Calculated properties

a (110)-oriented clinopyroxene CoGeO3 surface (O-terminated, with Co beneath, from the bulk band edges) was studied in r2SCAN+U, where its surface ionization energy equals 6.70 eV. The (010) surface of BaTiS3 in Cmc21 was studied in DFT-r2SCAN, where its surface ionization energy equals 4.45 eV. Within DFT-HSE06, the (100) surface of HgAl2Te4 in I-4 (ending in Te over half a plane of Te and HgAl2, from the bulk band edges) is found to have a surface ionization energy of 6.22 eV. a (001)-oriented C4H6O7Sr surface in P21, No. 4 (terminated by H (out of HO), with half a plane of O, H, Sr, half a plane of O, O (out of HO) and O beneath, from the bulk band edges) was studied in DFT-HSE06, where its surface ionization energy equals 6.63 eV. The (100) surface of C4H5LiO2 in C2/c (ending in H over HC, from the bulk band edges) was studied in r2SCAN+rVV10, where its surface ionization energy equals 5.65 eV. Within DFT-r2SCAN, a (100)-oriented Ca2ZrSi4O12 surface in P21/m, No. 11 (Ca-terminated, with 4 O, 4 Si, 2 O, O, O, 4 O and Ca2Zr2 beneath, from the bulk band edges) is found to have a surface ionization energy of 8.48 eV. The (210) surface of Ga4As3P in P-43m (ending in half a plane of As over 2 Ga, from the bulk band edges) was studied in DFT-r2SCAN, where its surface ionization energy equals 5.17 eV. a (100)-oriented Cd4ZnS4Te surface in I-4m2, No. 119 (4.1 Å film) was studied in DFT-PBEsol, where its surface ionization energy equals 5.13 eV.